Computed values

- β-MnS (F-43m): RPBE (remark: in its own antiferromagnetic order) net moment per formula unit 0.00 μB
- CsHf4Nb4Si8Sb4Te4 (Cmmm): r²SCAN+rVV10 net moment m per formula unit 0.00 μ_B
- Ca3Fe2O5F2 (I4/mmm): r2SCAN (remark: another spin order may be lower) total magnetic moment 9.21 μB per formula unit
- MnNb2Se6 (C2/m): HISS (remark: not the ground state) total spin moment per formula unit 2.68 μB
- SrPd7ClF15 (R3): r2SCAN total spin moment 2.00 μB per formula unit
- IrWO4 (I4_1md): HISS (remark: another spin order may be lower) total magnetic moment 1.00 μB per formula unit
- SmRu (Pm-3m): PBE (remark: 4f moments left out) total magnetic moment per formula unit 0.00 μB
- Zr8O2N (P-3m1): r2SCAN magnetic moment 0.00 μB per formula unit
- Rb4TlNp3Se8 (R-3m): r²SCAN+rVV10 net magnetic moment 0.00 μB per formula unit
- α-ThC2 (C2/c): r2SCAN magnetic moment per formula unit 0.00 μB
- NiF3 (P2_1/c): r²SCAN+U magnetic moment 1.0 μB per formula unit
- LaGdO3 (P3m1): PBE (remark: other calculations of this phase find no net moment) total spin moment 7.0 μB/formula unit
- Co3IrGe3Sb6Te3 (R-3): r2SCAN magnetic moment 0.00 μB/formula unit
- NaAgNpBr6 (P-31c): r²SCAN+rVV10 magnetic moment 3.00 μB/formula unit
- LaYTe3 (R3m): rev-vdW-DF2 total magnetization 0.00 μB per formula unit
- CaZrZn (I4/mmm): r2SCAN magnetic moment 0.00 μB per formula unit
- ScSbO4 (Cmmm): r²SCAN+rVV10 magnetic moment 0.00 μB per formula unit
- Sc5Ta2N8 (Cmcm): r2SCAN total magnetic moment 0.00 μB/formula unit
- BaSrSiSe4 (P2_1): r²SCAN+rVV10 net moment per formula unit 0.00 μB
- Zr3IrCo2 (P-3m1): r²SCAN-L (remark: another spin order may be lower) magnetic moment 2.73 μB/formula unit
- ScNbSnB2 (Amm2): r2SCAN magnetic moment per formula unit 0.00 μB
- SrGd2Si2Se8 (Cc): PBE+U magnetic moment 0.00 μB/formula unit
- Sc2Sn3I8Br4 (P-1): r²SCAN+rVV10 net moment per formula unit 0.00 μB
- NiPb (P63/mmc): r2SCAN magnetic moment 0.00 μB/formula unit
- Fe7Ni5 (Pmm2): PBEsol (remark: another spin order may be lower) total spin moment per formula unit 20.43 μB
- sofiite (Zn2(SeO3)Cl2): r²SCAN+rVV10 total magnetic moment 0.00 μB per formula unit
- Cr6GaBi (P-6m2): LDA magnetic moment per formula unit 0.00 μB
- TiRh (P4/mmm): rVV10 total spin moment 0.00 μB per formula unit
- Ba11Sr4 (P42/mnm): r2SCAN total spin moment per formula unit 0.00 μB
- BaC4O4 (I4/mcm): HSE06 total magnetic moment per formula unit 0.00 μB
- SrCuCr2O8 (P-1): r²SCAN+U net moment per formula unit 1.00 μB
- BaPbSn2 (P4/mmm): r2SCAN total spin moment 0.00 μB per formula unit